Al2SbP [P-4m2] by r2SCAN and r2SCAN+rVV10 => refractive index for light polarized perpendicular to the c axis 2.969, refractive index n<sub>c</sub> (E ∥ c) 3.016
Al3BC [P63/mmc], holes by HSE06+SOC => thermoelectric power at 600 K and a carrier density of 1e+18 cm⁻³ 622 μV/K, thermoelectric power at 600 K and a carrier density of 1e+19 cm⁻³ 424 μV/K, thermoelectric power at 600 K and a carrier density of 1e+20 cm⁻³ 233 μV/K, thermoelectric power at 600 K and a carrier density of 1e+21 cm⁻³ 72 μV/K
Cs<sub>3</sub>TcF<sub>7</sub> (cesium technetium fluoride) [P4/mbm, No. 127] by r²SCAN => Cs 5p orbital occupancy per atom 5.9, VBM-referenced center of mass of the occupied Cs 5p partial DOS -6.41 eV, Tc 4d orbital occupancy per atom 4.5, VBM-referenced center of mass of the occupied Tc 4d partial DOS -3.18 eV, F 2p orbital occupancy per atom 5.7, VBM-referenced center of mass of the occupied F 2p partial DOS -3.56 eV
wurtz-stannite AgCd<sub>2</sub>GaS<sub>4</sub> (010) on a trigonal SrMg<sub>2</sub>As<sub>2</sub> (10-11) substrate by r2SCAN+rVV10 => work per unit area to separate the interface into two free surfaces 0.70 J/m^2, shortest interatomic distance across the interface 2.53 angstrom, interfacial dipole 1.69 eV